Computed values

Au5Cu (space group P4/mmm) | HSE06 | cell volume (Z = 1) 99.94 Å³
ordered Mg0.6Zn0.4O (space group I4/mmm) | MACE-MPA-0 (machine-learned potential) | unit-cell volume 197.7 Å³ | number of atoms in the cell 20 | volume per atom 9.885 Å³
AlVPd2 (space group P4/mmm) | mBEEF | conventional cell volume (4 atoms) 55.47 Å³
NbTaHfSi3 (space group I4mm) | PBEsol | unit cell volume (Z = 2) 206.4 Å³
Al18Ta4WTi (space group Cmmm) | PBE | volume of the conventional unit cell (48 atoms) 754.8 Å³ | volume per atom 15.72 Å³
Zn6S2SeTe3 (space group P3m1) | PBEsol | conventional cell volume 287.7 Å³ | number of formula units Z 1
Sn3HfS8 (space group P-3m1) | rVV10 | unit cell volume (Z = 1) 282.1 Å³ | volume per atom 23.51 Å³
ordered Mg0.5Cd0.5SiSb1.5P0.5 (space group P1) | r²SCAN | volume of the conventional unit cell (8 atoms) 221.0 Å³ | volume per atom 27.63 Å³
CaAg2Te2 (space group P-3m1) | PET-OMAD-S+D3(BJ) (machine-learned potential) | unit cell volume (5 atoms) 125.2 Å³
Si2GeN4 (space group P2_1/m) | LDA | unit cell volume 152.7 Å³ | number of formula units Z 2
NbSe2I2 (space group P-1) | PBE | volume of the conventional unit cell (10 atoms) 356.3 Å³
CaHfF6 (space group Fm-3m) | r²SCAN | unit cell volume (32 atoms) 615.4 Å³
Pd2SrGeP (space group I4mm) | PBEsol | conventional cell volume 182.2 Å³ | number of atoms in the cell 10
Mo2Si2C (space group P6_3/mmc) | r²SCAN | volume of the unit cell 139.3 Å³ | number of atoms in the cell 10 | volume per atom 13.93 Å³
HgMgPb2Te4 (space group Cmmm) | r²SCAN | volume of the unit cell 514.4 Å³ | number of formula units Z 2
HfTa2Mn3 (space group P4/mmm) | MACE-MPA-0 (machine-learned potential) | volume of the unit cell 88.40 Å³ | number of formula units Z 1
PbSc2MgO6 (space group P-6m2) | MACE-MPA-0 (machine-learned potential) | unit-cell volume (10 atoms) 128.8 Å³
Ga2In2B4As5P3 (space group P1) | MACE-MPA-0+D3(BJ) (machine-learned potential) | conventional cell volume (Z = 1) 286.1 Å³
Sr5Si3 (space group I4/mcm) | PET-OMat-S (machine-learned potential) | cell volume V (Z = 4) 1041 Å³ | volume per atom 32.53 Å³
VTiO4 (space group P2_1/c) | PET-OMat-S (machine-learned potential) | volume of the conventional unit cell 126.0 Å³ | number of formula units Z 2 | volume per atom 10.50 Å³
Sc5SbSe4 (space group Immm) | r2SCAN+rVV10 | unit-cell volume 423.2 Å³ | number of formula units Z 2
BaUO4 (barium monouranate) (space group P2_1/c) | r2SCAN+rVV10 | volume of the unit cell 196.1 Å³ | number of atoms in the cell 12
Na3BS3 (space group C2/c) | PBEsol | conventional cell volume (28 atoms) 568.0 Å³ | volume per atom 20.29 Å³
Nb2Hf (space group I4/mmm) | r²SCAN | cell volume V (6 atoms) 116.5 Å³
Hf3ZrMo2N6 (space group R3) | PBEsol | unit-cell volume (hexagonal axes, 36 atoms) 401.3 Å³
Co4YCeSi4 (space group C2/m) | PBE | volume of the unit cell (Z = 2) 299.2 Å³
SiSb4Se7 (space group P-3m1) | r2SCAN+rVV10 | cell volume V 310.7 Å³ | number of atoms in the cell 12
Hg3AsS4Cl (space group P6_3mc) | vdW-DF3-opt2 | conventional cell volume 436.0 Å³ | number of formula units Z 2
CuBa2SbO6 (space group Fm-3m) | r2SCAN+U | conventional cell volume (40 atoms) 528.4 Å³
ZrZn (space group Pm-3m) | r²SCAN | volume of the unit cell (2 atoms) 36.74 Å³ | volume per atom 18.37 Å³
Bi5Ca4Li5Na2 (space group I-4) | r²SCAN | cell volume (32 atoms) 952.3 Å³
La3NbO7 (space group Cmcm) | r²SCAN | unit-cell volume (Z = 4) 658.7 Å³ | volume per atom 14.97 Å³